First-principles data

We ran r2SCAN on Eu2HgO4 (space group No. 12) and found that its volume of the conventional unit cell is 260.4 Å³, its number of formula units Z is 2 and its volume per atom is 18.60 Å³. When RaPtBr6 (space group No. 166) is calculated with PET-MAD-S 1.6 (machine-learned potential), the volume of the conventional unit cell (hexagonal axes, Z = 3) is 779.2 Å³.